First-principles data

## trigonal thallium strontium chromium chloride TlSrCrCl6 [P-31c, trigonal]
r²SCAN+U+rVV10 results
electron DOS mass m_de: 5.8 m₀
CB effective density of states at 300 K: 3.5e+20 per cm³
separation between the lowest conduction band and the next one of the same spin: 0.00 eV
effective mass of holes: 0.79 m₀
hole DOS effective mass: 0.75 m₀
N_v at 300 K: 1.6e+19 per cm³

## beta-K2SO4-type Tl2SeO4
revTPSS results
remark: it relaxed far from the starting structure
bulk modulus B: 23 GPa

## orthorhombic sodium palladium oxide Na2Pd3O4 [Immm, orthorhombic], temperature: 300 K
r²SCAN results
median heat-carrier speed in the least thermally conductive direction: 1.8 km s⁻¹
median τ of heat-carrying phonons along the direction of lowest κ: 17 ps

## monoclinic Ag5Al6 intermetallic [C2/m, monoclinic]
r²SCAN results
density of states at the Fermi level: 0.29 per eV per atom

## CoPd4Al5 [P4/mmm]
r²SCAN results
elastic constant C11: 230 GPa
elastic constant C12: 141 GPa
elastic constant C13: 144 GPa
elastic constant C33: 229 GPa
elastic constant C44: 99.5 GPa
elastic constant C66: 98.9 GPa

## orthorhombic RhCu5 intermetallic [Cmmm, orthorhombic]
r²SCAN results
E_form: 0.01 eV per atom

## cubic yttrium scandium oxide YSc3O6 [Ia-3, cubic]
r²SCAN results
Pugh ratio (K/G): 2.20
longitudinal wave velocity: 8.18 km s⁻¹
shear-wave speed c_s: 4.35 km s⁻¹
average elastic wave velocity v_m: 4.86 km s⁻¹
Debye temperature: 621 K
minimum lattice thermal conductivity: 1.7 W/(m·K)

## Nb2MoO8 [Cmm2], +2% biaxial strain in the (001) plane
WC results
volume per atom: 14.4 Å^3/atom

## orthorhombic lanthanum neodymium zirconium oxide LaNdZr2O7 [Imma, orthorhombic]
r²SCAN results
E_form: -3.77 eV per atom

## orthorhombic Cs2V2Br5Cl [Amm2, orthorhombic]
PET-OMat-S (machine-learned potential) results
remark: not the ground state
lowest optical phonon frequency at Γ (imaginary shown as negative): 22.00 cm^-1

## Im-3m Nb(110) on Fm-3m CaF2(111)
r²SCAN+rVV10 results
shortest interatomic distance across the interface: 2.29 Å
interface dipole potential step ΔV: 1.75 eV

## LiGaMo4O8 [F-43m]
r²SCAN+U results
density ρ: 5.92 g/cm^3
energy relative to the most stable decomposition products: 28 meV per atom

## CaGa2As2 [R-3m]
r²SCAN results
m_e* in the ab plane: 0.25 m₀
electron effective mass along [001]: 0.20 m₀

## tetragonal Sr2Ca2Sb2S [I4/mmm, tetragonal]
r²SCAN results
electron band mass: 0.28 m₀

## triclinic In4AlGaP4Sb2 [P1, triclinic]
r²SCAN results
lowest optical phonon frequency at Γ (imaginary shown as negative): 48.54 cm^-1

## orthorhombic zinc tin oxide Zn2SnO4 [Cmmm, orthorhombic], temperature: 300 K
r²SCAN results
median mean free path of heat-carrying phonons: 54 nm
κ-weighted median phonon speed: 3.2 km s⁻¹
median phonon scattering time for heat-carrying modes: 16 ps

## tetragonal lanthanum gallium germanide La4GaGe2 [I-42d, tetragonal]
r²SCAN results
bulk modulus B: 50 GPa

## cubic rubidium mercury selenide Rb2HgSe [Fm-3m, cubic]
mBEEF results
E_form: -0.89 eV per atom

## tetragonal barium platinum sulfide BaPt2S3 [P4_12_12, tetragonal], native sulfur interstitial, growth conditions most conducive to defect formation
r²SCAN with HSE06 band edges results
remark: further charges may be stable
E_form (E_F at midgap): 1.25 eV

## tetragonal niobium palladium arsenide Nb5Pd4As4 [I4/m, tetragonal]
r²SCAN results
Drude plasma frequency: 2.42 eV
root-mean-square Fermi velocity: 2.93 ×10⁵ m/s
ρ_0λ product: 26.2 ×10⁻¹⁶ Ω m²
lowest free-carrier plasma energy: 2.28 eV
ħω_p (max): 2.67 eV
product of resistivity and electron mean free path along the most favourable axis: 21.4 ×10⁻¹⁶ Ω m²

## Ca2TiO4 [I4/mmm]
r²SCAN results
density ρ: 3.68 g/cm^3
energy relative to the most stable decomposition products: 43 meV per atom
cohesive energy: 6.23 eV per atom

## melt-quenched amorphous lutetium-oxygen (40 at.% Lu and 60 at.% O)
r²SCAN+rVV10 results
remark: a learned potential made the glass
κ_min (Cahill-Pohl, 300 K): 0.77 W/(m·K)
Cahill–Pohl κ_min(T → ∞): 0.84 W/(m·K)
longitudinal elastic wave speed: 4.31 km s⁻¹
transverse elastic wave velocity: 2.27 km s⁻¹

## Hf-terminated SrHfO3 (010) (orthorhombic perovskite structure)/Pd (001) interface
r²SCAN+rVV10 with HSE06 band edges results
electron Schottky barrier: 3.13 eV

## tetragonal Mg4IrCu intermetallic [I422, tetragonal]
r²SCAN results
Ir 5d PDOS at E_F (states/eV/Ir atom): 0.23
Cu 3d PDOS at E_F (states/eV/Cu atom): 0.020